Q: What does r2SCAN meta-GGA give for SnSb₃ in R3̄m (+2% uniaxial strain along [11-20])?
A: The cell length a is 8.633 Å, the c lattice constant is 11.33 Å, the theoretical density is 6.519 g/cm³, the average nearest-neighbour interatomic distance is 2.905 Å, the d_min(Sn–first shell) is 2.983 Å and the maximum distance from Sn to its first-shell neighbors is 3.312 Å.